Simulation summary

According to HSE, ZnTi2(PO4)3 [R-3c] has a calculated direct gap Eg^dir of 0.47 eV.

At the HSE level, Na2SrCl4 [Cmcm] shows a calculated direct gap Eg^dir of 6.48 eV and a calculated band gap with SOC of 6.47 eV.

According to HSE, ordered GaSb₀.₈P₀.₂ [I-4] has a calculated direct gap Eg^dir of 1.07 eV.